First-principles data

r²SCAN+rVV10 run on hexagonal Y5Ge3(0001) on hexagonal Ru(0001) finished: separation work = 3.22 J/m^2, minimum atom–atom distance between film and substrate = 2.45 Å, contact potential across the interface = -1.75 eV